First-principles data

With r²SCAN, we obtain for Ho2Be2GeO7 melilite a DOS effective mass md* of the conduction band of 0.49 mₑ, a NC (300 K) of 8.5e+18 cm⁻³ and an energy separation between the two lowest conduction bands of 0.95 eV. Calculations on the cadmium zinc telluride CdZn4Te5 [P3m1] with r2SCAN+rVV10 yield a DOS effective mass md* of the conduction band of 0.12 mₑ, a NC (300 K) of 1.1e+18 cm⁻³, an energy separation between the two lowest conduction bands of 0.12 eV, an effective mass of a hole (m*h) of 0.91 mₑ, a hole density-of-states effective mass of 1.3 mₑ and a hole effective density of states (Nv) at room temperature of 3.5e+19 cm⁻³. With r2SCAN+rVV10, we obtain for C14H32B2MnO18 [P-1] a DOS effective mass md* of the conduction band of 6.1 mₑ, a NC (300 K) of 3.8e+20 cm⁻³, a gap to the next-higher conduction band in the same spin channel of 0.08 eV, an energy offset to the CBM of the other spin channel of 0.00 eV, a hole density-of-states effective mass of 11 mₑ and a hole effective density of states (Nv) at room temperature of 8.8e+20 cm⁻³. With r²SCAN, we obtain for Cu2SiSe2S [Cmc2_1] a DOS effective mass md* of the conduction band of 0.35 mₑ, a NC (300 K) of 5.3e+18 cm⁻³, an energy separation between the two lowest conduction bands of 0.49 eV, an effective mass of a hole (m*h) of 0.78 mₑ, a hole density-of-states effective mass of 1.2 mₑ and a hole effective density of states (Nv) at room temperature of 3.5e+19 cm⁻³. Calculations on Y2Ag2USe6 [P-1] with r2SCAN+rVV10 yield a DOS effective mass md* of the conduction band of 2.1 mₑ, a NC (300 K) of 7.7e+19 cm⁻³, a gap to the next-higher conduction band in the same spin channel of 0.19 eV, an energy offset to the CBM of the other spin channel of 0.62 eV, an effective mass of a hole (m*h) of 5.3 mₑ and a hole density-of-states effective mass of 4.8 mₑ. Calculations on C14H15Cl2NS [P-1] with r2SCAN+rVV10 yield a DOS effective mass md* of the conduction band of 3.7 mₑ, a NC (300 K) of 1.8e+20 cm⁻³, an energy separation between the two lowest conduction bands of 0.09 eV, an effective mass of a hole (m*h) of 16 mₑ, a hole density-of-states effective mass of 11 mₑ and a hole effective density of states (Nv) at room temperature of 8.7e+20 cm⁻³. With r²SCAN, we obtain for Na2CaHgF6 [R3] a DOS effective mass md* of the conduction band of 0.75 mₑ, a NC (300 K) of 1.6e+19 cm⁻³, an effective mass of a hole (m*h) of 13 mₑ, a hole density-of-states effective mass of 16 mₑ, a hole effective density of states (Nv) at room temperature of 1.6e+21 cm⁻³ and a splitting of the top two valence bands of 0.00 eV. With r²SCAN, we obtain for RbPuWO6 [Imma] a DOS effective mass md* of the conduction band of 6.9 mₑ, a NC (300 K) of 4.5e+20 cm⁻³, a gap to the next-higher conduction band in the same spin channel of 0.00 eV, an effective mass of a hole (m*h) of 6.0 mₑ, a hole density-of-states effective mass of 6.5 mₑ and a hole effective density of states (Nv) at room temperature of 4.2e+20 cm⁻³. Calculations on the cesium lithium neodymium selenide CsLiNd2Se4 [Cmcm] with r2SCAN+rVV10 yield a DOS effective mass md* of the conduction band of 0.67 mₑ, a NC (300 K) of 1.4e+19 cm⁻³, an energy separation between the two lowest conduction bands of 0.01 eV, an effective mass of a hole (m*h) of 1.3 mₑ, a hole density-of-states effective mass of 3.6 mₑ and a hole effective density of states (Nv) at room temperature of 1.7e+20 cm⁻³. Calculations on Cs2Ca2P6O18·2H2O [P2_1/c] with r²SCAN yield a DOS effective mass md* of the conduction band of 0.51 mₑ, a NC (300 K) of 9.3e+18 cm⁻³, an energy separation between the two lowest conduction bands of 0.97 eV, an effective mass of a hole (m*h) of 34 mₑ, a hole density-of-states effective mass of 16 mₑ and a hole effective density of states (Nv) at room temperature of 1.5e+21 cm⁻³. With r²SCAN, we obtain for Tl2TcClF5 [I4mm] a DOS effective mass md* of the conduction band of 32 mₑ, a NC (300 K) of 4.6e+21 cm⁻³, a gap to the next-higher conduction band in the same spin channel of 0.00 eV, an effective mass of a hole (m*h) of 8.9 mₑ, a hole density-of-states effective mass of 16 mₑ and a hole effective density of states (Nv) at room temperature of 1.6e+21 cm⁻³. With r²SCAN, we obtain for monoclinic LaPO4 a DOS effective mass md* of the conduction band of 25 mₑ, a NC (300 K) of 3.2e+21 cm⁻³, an energy separation between the two lowest conduction bands of 0.00 eV, an effective mass of a hole (m*h) of 3.7 mₑ, a hole density-of-states effective mass of 3.6 mₑ and a hole effective density of states (Nv) at room temperature of 1.7e+20 cm⁻³. With r²SCAN, we obtain for Na3NpO4 [Fmmm] a DOS effective mass md* of the conduction band of 14 mₑ, a NC (300 K) of 1.4e+21 cm⁻³, a gap to the next-higher conduction band in the same spin channel of 0.06 eV, an effective mass of a hole (m*h) of 8.8 mₑ, a hole density-of-states effective mass of 13 mₑ and a hole effective density of states (Nv) at room temperature of 1.2e+21 cm⁻³. With r²SCAN, we obtain for the calcium cobalt nitride Ca5Co2N6 [C2/c] a DOS effective mass md* of the conduction band of 7.3 mₑ, a NC (300 K) of 5e+20 cm⁻³, a gap to the next-higher conduction band in the same spin channel of 0.00 eV, an effective mass of a hole (m*h) of 3.0 mₑ, a hole density-of-states effective mass of 3.1 mₑ and a hole effective density of states (Nv) at room temperature of 1.4e+20 cm⁻³. Calculations on the lanthanum thulium oxide LaTmO3 [Pnma] with r²SCAN yield a DOS effective mass md* of the conduction band of 3.4 mₑ, a NC (300 K) of 1.6e+20 cm⁻³, an energy separation between the two lowest conduction bands of 0.11 eV, an effective mass of a hole (m*h) of 2.8 mₑ, a hole density-of-states effective mass of 6.9 mₑ and a hole effective density of states (Nv) at room temperature of 4.6e+20 cm⁻³. With r2SCAN+U, we obtain for the lithium actinium uranium fluoride Li2AcUF8 [I-4] a DOS effective mass md* of the conduction band of 0.38 mₑ, a NC (300 K) of 6e+18 cm⁻³, a gap to the next-higher conduction band in the same spin channel of 0.37 eV, an energy offset to the CBM of the other spin channel of 0.18 eV, a hole density-of-states effective mass of 34 mₑ and a hole effective density of states (Nv) at room temperature of 4.9e+21 cm⁻³. Calculations on Cu2MgRh4S8 [R-3m] with r²SCAN yield a DOS effective mass md* of the conduction band of 1.3 mₑ, a NC (300 K) of 3.9e+19 cm⁻³, an energy separation between the two lowest conduction bands of 0.50 eV, an effective mass of a hole (m*h) of 2.0 mₑ, a hole density-of-states effective mass of 7.4 mₑ and a hole effective density of states (Nv) at room temperature of 5e+20 cm⁻³. With r2SCAN+rVV10, we obtain for KCdCl2F [P2_1/m] a DOS effective mass md* of the conduction band of 0.49 mₑ, a NC (300 K) of 8.6e+18 cm⁻³, an energy separation between the two lowest conduction bands of 1.13 eV, an effective mass of a hole (m*h) of 7.2 mₑ, a hole density-of-states effective mass of 19 mₑ and a hole effective density of states (Nv) at room temperature of 2.1e+21 cm⁻³. With r2SCAN+rVV10, we obtain for C14H12BrF3O2 [P21] a DOS effective mass md* of the conduction band of 6.2 mₑ, a NC (300 K) of 3.9e+20 cm⁻³, an energy separation between the two lowest conduction bands of 0.03 eV, an effective mass of a hole (m*h) of 36 mₑ, a hole density-of-states effective mass of 20 mₑ and a hole effective density of states (Nv) at room temperature of 2.3e+21 cm⁻³. With r²SCAN, we obtain for the calcium indium fluoride CaInF3 [R3m] a DOS effective mass md* of the conduction band of 1.2 mₑ, a NC (300 K) of 3.2e+19 cm⁻³, an energy separation between the two lowest conduction bands of 2.33 eV, an effective mass of a hole (m*h) of 2.0 mₑ, a hole density-of-states effective mass of 4.5 mₑ and a hole effective density of states (Nv) at room temperature of 2.4e+20 cm⁻³. With r²SCAN, we obtain for Cd3(SeO3)2(SeO4) [P21] a DOS effective mass md* of the conduction band of 1.2 mₑ, a NC (300 K) of 3.5e+19 cm⁻³, an energy separation between the two lowest conduction bands of 0.17 eV, an effective mass of a hole (m*h) of 7.3 mₑ, a hole density-of-states effective mass of 7.0 mₑ and a hole effective density of states (Nv) at room temperature of 4.6e+20 cm⁻³. With r²SCAN, we obtain for PbFCl-type PmOCl a DOS effective mass md* of the conduction band of 0.52 mₑ, a NC (300 K) of 9.5e+18 cm⁻³, an energy separation between the two lowest conduction bands of 0.38 eV, an effective mass of a hole (m*h) of 2.2 mₑ, a hole density-of-states effective mass of 10 mₑ and a hole effective density of states (Nv) at room temperature of 8.1e+20 cm⁻³. With r2SCAN+U, we obtain for Ba2CuZnMn2F14 [C2/c] a DOS effective mass md* of the conduction band of 11 mₑ, a NC (300 K) of 8.6e+20 cm⁻³, a gap to the next-higher conduction band in the same spin channel of 0.00 eV, an energy offset to the CBM of the other spin channel of 2.05 eV, an effective mass of a hole (m*h) of 19 mₑ and a hole density-of-states effective mass of 12 mₑ. With r2SCAN+rVV10, we obtain for LaAmBr4 [C2/c] a DOS effective mass md* of the conduction band of 4.9 mₑ, a NC (300 K) of 2.7e+20 cm⁻³, a gap to the next-higher conduction band in the same spin channel of 0.00 eV, an effective mass of a hole (m*h) of 0.30 mₑ, a hole density-of-states effective mass of 2.7 mₑ and a hole effective density of states (Nv) at room temperature of 1.1e+20 cm⁻³.